Computed values

r2SCAN meta-GGA predicts that F3Ga (R-3c) has a vibrational frequency with the highest IR intensity of 569 cm⁻¹, a maximum IR mode intensity of 339 km/mol, a total infrared intensity of 1075 km/mol and a largest ωLO among the polar modes of 666 cm⁻¹.
r2SCAN meta-GGA predicts that BiZnF5 (C2/c) has a vibrational frequency with the highest IR intensity of 406 cm⁻¹, a maximum IR mode intensity of 786 km/mol, a total infrared intensity of 2432 km/mol and a largest ωLO among the polar modes of 562 cm⁻¹.
r2SCAN+rVV10 and r2SCAN gives Rb4YbI6 (R-3c) a vibrational frequency with the highest IR intensity of 95 cm⁻¹, a maximum IR mode intensity of 133 km/mol, a total infrared intensity of 472 km/mol and a largest ωLO among the polar modes of 119 cm⁻¹.
r2SCAN+U and HSE06 gives double perovskite CrO6SbSr2 (C2/m) a vibrational frequency with the highest IR intensity of 632 cm⁻¹, a maximum IR mode intensity of 1375 km/mol, a total infrared intensity of 8761 km/mol and a largest ωLO among the polar modes of 783 cm⁻¹.
r2SCAN meta-GGA predicts that O4SiZn2-V has a vibrational frequency with the highest IR intensity of 877 cm⁻¹, a maximum IR mode intensity of 971 km/mol, a total infrared intensity of 4926 km/mol and a largest ωLO among the polar modes of 1002 cm⁻¹.
r2SCAN meta-GGA gives Ge2NaO6Sc pyroxene a vibrational frequency with the highest IR intensity of 725 cm⁻¹, a maximum IR mode intensity of 1263 km/mol, a total infrared intensity of 7142 km/mol and a largest ωLO among the polar modes of 936 cm⁻¹.
r2SCAN meta-GGA gives Ca3N2OZn (P4/mmm) a vibrational frequency with the highest IR intensity of 321 cm⁻¹, a maximum IR mode intensity of 1944 km/mol, a total infrared intensity of 5654 km/mol and a largest ωLO among the polar modes of 767 cm⁻¹.
r2SCAN meta-GGA gives NbO8ScSi2 (I-4m2) a vibrational frequency with the highest IR intensity of 859 cm⁻¹, a maximum IR mode intensity of 5642 km/mol, a total infrared intensity of 14156 km/mol and a largest ωLO among the polar modes of 1115 cm⁻¹.
r2SCAN meta-GGA predicts that RuAsP (Pmn21) has a vibrational frequency with the highest IR intensity of 282 cm⁻¹, a maximum IR mode intensity of 666 km/mol, a total infrared intensity of 2260 km/mol and a largest ωLO among the polar modes of 466 cm⁻¹.
r2SCAN meta-GGA gives Na3S4Sb (I-43m) a vibrational frequency with the highest IR intensity of 184 cm⁻¹, a maximum IR mode intensity of 1014 km/mol, a total infrared intensity of 1890 km/mol and a largest ωLO among the polar modes of 398 cm⁻¹.
r2SCAN meta-GGA predicts that H4MgSr (Cmc21) has a vibrational frequency with the highest IR intensity of 656 cm⁻¹, a maximum IR mode intensity of 2784 km/mol, a total infrared intensity of 11558 km/mol and a largest ωLO among the polar modes of 1444 cm⁻¹.
r2SCAN meta-GGA predicts that ZnAlON (Pmc21) has a vibrational frequency with the highest IR intensity of 541 cm⁻¹, a maximum IR mode intensity of 848 km/mol, a total infrared intensity of 2998 km/mol and a largest ωLO among the polar modes of 880 cm⁻¹.
r2SCAN meta-GGA gives Cu2S2Sr (Pnma) a vibrational frequency with the highest IR intensity of 210 cm⁻¹, a maximum IR mode intensity of 431 km/mol, a total infrared intensity of 1181 km/mol and a largest ωLO among the polar modes of 289 cm⁻¹.
r2SCAN meta-GGA predicts that normal spinel Ga2MgO4 has a vibrational frequency with the highest IR intensity of 380 cm⁻¹, a maximum IR mode intensity of 3206 km/mol, a total infrared intensity of 4308 km/mol and a largest ωLO among the polar modes of 709 cm⁻¹.
r2SCAN meta-GGA gives Rb2UO2Cl4·2H2O (P-1) a vibrational frequency with the highest IR intensity of 3744 cm⁻¹, a maximum IR mode intensity of 1278 km/mol, a total infrared intensity of 5048 km/mol and a largest ωLO among the polar modes of 3755 cm⁻¹.
r2SCAN and HSE06 predicts that CuF5Zn (P21/c) has a vibrational frequency with the highest IR intensity of 574 cm⁻¹, a maximum IR mode intensity of 313 km/mol, a total infrared intensity of 1915 km/mol and a largest ωLO among the polar modes of 642 cm⁻¹.